First-principles data

With PBE+D3(BJ), we obtain for a two-dimensional structure of VAsBr [No. 156] (3-layer stack) a cleavage energy E_cl of 0.70 J m-2. Calculations on Cu2ScAlS4 [No. 82] with DFT-r2SCAN yield a decomposition energy ΔE_d (compound minus competing phases) of 81 meV/atom.